Computed values

## ZnRh₂Se₄ (zinc rhodium selenide) [Fd3̄m], Hᵢ center, under the most favorable growth conditions for the defect
r²SCAN with HSE06 band edges results
remark: further charges may be stable
formation energy with Fermi level at valence band top (charge +1): 1.04 eV
formation energy with Fermi level at valence band top (charge 0): 2.00 eV
formation energy with Fermi level at valence band top (charge -1): 2.95 eV

## C₁₇H₁₁LaO₁₁ [P1̄]
r²SCAN+rVV10 results
hole density of states mass: 11 m_e
effective density of valence states at 300 K: 8.9e+20 per cm³
distance to the next valence band: 0.00 eV

## ordered Mg₀.₄Cd₀.₆Se [I4̄m2]
PBEsol results
bulk modulus: 50 GPa

## SrAl3(BO3)4 [R32]
r²SCAN results
mean Bader charge (Sr): 1.65 e
mean Bader charge (Al): 2.61 e
mean Bader charge (B): 2.43 e
mean Bader charge (O): -1.60 e

## La3Ir2Sn4 [C2/m]
r²SCAN results
bulk modulus: 78 GPa

## Ba3BiN [P63/mmc]
r²SCAN+rVV10 results
mean electron mass: 0.45 electron masses

## LiNb₂O₅ (lithium niobium oxide) [Cmcm]
r²SCANh results
theoretical least direct gap: 0.72 eV
theoretical band gap with spin-orbit coupling: 0.66 eV
density: 4.54 g/cm³
energy above competing phases: 53 meV/atom

## Ba2CaTaO6 [C2/m]
MS2 results
density of states within about 0.2 eV of the Fermi level: 0.915 states/eV per atom

## Ba₂EuRuO₆ (barium europium ruthenium oxide) [C2/m]
r²SCAN shifted to the HSE06 gap results
refractive index at long wavelengths: 2.32
electronic permittivity: 5.37
refractive index at 589 nm: 2.57
birefringence at long wavelengths: 0.050
birefringence at 589 nm: 0.141
onset of direct absorption at 1 per μm: 2.32 eV

## NdY₃S₆ (neodymium yttrium sulfide) [P2₁/m]
r²SCAN results
static permittivity: 15.4

## Ca-Ru-Ga compound Ca₂RuGa₃ [P6₃/mmc]
r²SCAN results
mean Bader charge (Ca): 1.31 e
mean Bader charge (Ru): -1.16 e
mean Bader charge (Ga): -0.48 e

## Y-Mg-In compound Y₂MgIn₂ [P4/mbm]
r²SCAN results
plasma frequency: 3.57 eV
rms Fermi velocity: 4.52 ×10⁵ m/s
resistivity times mean free path: 18.5 ×10⁻¹⁶ Ω m²
lowest plasma frequency: 3.52 eV
highest plasma frequency: 3.69 eV
resistivity times mean free path along best axis: 15.8 ×10⁻¹⁶ Ω m²

## Zr₃Te (zirconium telluride) [I4̄], dilute Al impurity
r²SCAN results
remark: it replaces Te
heat of solution at saturation: -0.07 eV
change of volume: -3.1 Å³ per solute atom

## Ti-Pt compound Ti₅Pt [Cmmm]
HSE06 results
remark: without LO-TO splitting
top optical phonon: 296 cm⁻¹

## Ba-Ga-Al compound BaGa₃Al₄ [P4/mmm]
HSE12 results
theoretical band gap: 0.00 eV

## Ba4PoI4 [C2/m], S substituting for I (5-fold site), 1 in 12
PBEsol results
substitution energy: -0.89 eV

## K₃Pt₂O₄ (potassium platinum oxide) [Cmcm], (010) surface, K-terminated, with 2 K beneath
r²SCAN results
outer atoms move out from slab middle (K): -0.12 Å

## AlB2-type ScB₂ [P6/mmm], at 600 kelvin
r²SCAN results
remark: metallic, and in good metals electrons carry most of the heat; by r2SCAN, their part is 84 W/(m K) at 300 K; the lattice part leaves out scattering by electrons, so may be too high
lattice thermal conductivity: 33 W/(m K)
isotopically pure lattice thermal conductivity: 36 W/(m K)
lattice thermal conductivity in 100 nm grains: 21 W/(m K)
lattice thermal diffusivity: 9.0 mm²/s
isochoric heat capacity: 3.64 MJ/(m³ K)
heat capacity weighted anharmonic linewidth percent of frequency: 1.2

## HfTa₃N₄ (hafnium tantalum nitride) [Pmmm]
PBEsol results
bulk modulus: 342 GPa

## PdGe(111)/AgAlSe₂(110) stack
r²SCAN+rVV10 results
remark: this method failed a lab check: work of separation
work of separation: 1.15 J/m²

## γ-MnO2 [C2/m], (001) surface, ending in O over O and Mn, from the bulk band edges
HSE06 results
surface electron affinity: 6.53 eV
observed: MnO2 (β, P42/mnm): surface electron affinity 5.29 eV (pyrolytic, high vacuum after heat treatment)

## MgSeO₄ [Pnma], Oᵢ center
r²SCAN with HSE06 band edges results
transition level above valence band (+2/+1): 1.01 eV
transition level below conduction band (+2/+1): 4.61 eV
transition level above valence band (+1/0): 1.62 eV
transition level below conduction band (+1/0): 4.01 eV
transition level above valence band (0/-2): 3.68 eV
transition level below conduction band (0/-2): 1.94 eV

## a-Si–N–O (36.4 at.% Si, 18.2 at.% N and 45.5 at.% O), In_Si center, average over sites
HSE06 results
remark: this method missed its lab check in oxides; a learned potential made the glass; HSE06 spreads holes too much in silica
vertical level above valence band (charge 0 to -1): 2.62 eV
vertical level below conduction band (charge 0 to -1): 3.03 eV
vertical level above valence band (charge -2 to -1): 3.23 eV
vertical level below conduction band (charge -2 to -1): 2.26 eV

## NiTiO₃ (nickel titanium oxide) [R32], -4.5% (0001) biaxial strain, out-of-plane dimension fixed
SevenNet-l3i5 (machine-learned potential) results
remark: not the ground state
energy relative to the unstrained cell: 63.13 meV/atom
mean in-plane stress, positive in tension: -25.32 GPa

## Ba₂SiSe₄ [P2₁/m], V_Si center
HSE06 results
transition level above valence band (+2/+1): 0.65 eV
transition level below conduction band (+2/+1): 2.60 eV
transition level above valence band (+1/0): 0.82 eV
transition level below conduction band (+1/0): 2.43 eV
transition level above valence band (0/-2): 1.44 eV
transition level below conduction band (0/-2): 1.81 eV

## Ba₂PtGaO₆ (barium platinum gallium oxide) [R3̄m]
r²SCAN results
mean Bader charge (Ba): 1.62 e
mean Bader charge (Pt): 1.73 e
mean Bader charge (Ga): 1.98 e
mean Bader charge (O): -1.16 e

## Na₂CaI₂Br₂ [C2/m]
HSE06 results
theoretical band gap: 4.21 eV

## montroydite (HgO) [Pnma]
r²SCAN+rVV10 results
elastic constant (C11): 137 GPa
elastic constant (C12): 35.9 GPa
elastic constant (C13): 55.4 GPa
elastic constant (C22): 63.7 GPa
elastic constant (C23): 26.7 GPa
elastic constant (C33): 74.1 GPa

## C8H11ClN4S [P-1]
r²SCAN+rVV10 results
distance to the next valence band: 0.30 eV

## rocksalt CdTe, -0.8% axial strain in the [001] direction
WC results
density of states within about 0.2 eV of the Fermi level: 0.488 states/eV per atom
mean Fermi velocity: 5.636 10⁵ m/s

## Sm₂Ni₃Si₅ (samarium nickel silicide) [Ibam]
r²SCAN results
resistivity times mean free path along worst axis: 39.4 ×10⁻¹⁶ Ω m²

## AgCuInGaTe₄ [I4̄]
r²SCAN results
lattice thermal conductivity along a at 300 K by the Boltzmann equation in r2SCAN: 3.73 W/(m K)
lattice thermal conductivity along b at 300 K by the Boltzmann equation in r2SCAN: 3.73 W/(m K)
lattice thermal conductivity along c at 300 K by the Boltzmann equation in r2SCAN: 3.45 W/(m K)
free path beyond which half of the heat is carried at 300 K by the Boltzmann equation in r2SCAN: 127.7 nm
mean lattice thermal conductivity with one isotope of each element at 300 K by the Boltzmann equation in r2SCAN: 3.66 W/(m K)
share of the heat-carrying phonons' scattering that is by four-phonon collisions at 300 K by the Boltzmann equation in r2SCAN: 18.4 %